Calculations on tetragonal FeIr4Ga3 (No. 123) with r2SCAN yield an avg. Bader vol. (Fe) of 9.2 Å³, an avg. Bader vol. (Ir) of 17.9 Å³ and an avg. Bader vol. (Ga) of 9.7 Å³. With r2SCAN, we obtain for monoclinic CuTaO3 (No. 12) an avg. Bader vol. (Cu) of 16.1 Å³, an avg. Bader vol. (Ta) of 9.4 Å³ and an avg. Bader vol. (O) of 14.4 Å³. With r2SCAN, we obtain for cubic Laves phase titanium diberyllide an avg. Bader vol. (Ti) of 11.6 Å³ and an avg. Bader vol. (Be) of 10.8 Å³. Calculations on BaFeSn3 (I4mm) with r2SCAN yield an avg. Bader vol. (Ba) of 27.4 Å³, an avg. Bader vol. (Fe) of 18.0 Å³ and an avg. Bader vol. (Sn) of 29.9 Å³.